First-principles data

Ca<sub>3</sub>Cu<sub>3</sub>Hf<sub>8</sub>SrTe<sub>6</sub>Y<sub>2</sub> [I4/mmm], compare: mixture / LDA / volume in LDA 23.91 Å³ per atom / formation energy in LDA -0.887 eV per atom
GeIn<sub>2</sub>Te [I-42d], compare: mixture / LDA / volume in LDA 31.19 Å³ per atom / formation energy in LDA -0.104 eV per atom
FeSbTi [F-43m], compare: mixture / LDA / volume in LDA 16.31 Å³ per atom / formation energy in LDA -0.410 eV per atom / largest moment on an atom in LDA 0.55 μB